Simulation summary

| Compound | Space group | Functional | Remark | Energy of mixing from ZrC and TaC in the Fm-3m structure [meV/atom] |
|---|---|---|---|---|
| ZrTa₃C₄ | Pm3̄m | DFT (PBEsol) | doubtful | -7.368 |